DFT results

compound, symmetry, method, result
Al3Ru, Cmcm, PET-MAD-S 1.6 (machine-learned potential), cell volume 240.3 Å³; number of formula units Z 4
S16SbTe7, R-3m, HSE06+D3, cell volume (hexagonal axes) 1678 Å³; number of formula units Z 3
CaPd2Al, P63/mmc, r²SCAN, cell volume (8 atoms) 155.7 Å³
Lu2O3 (lutetium oxide), Ia-3, BEEF-vdW, cell volume (Z = 16) 1158 Å³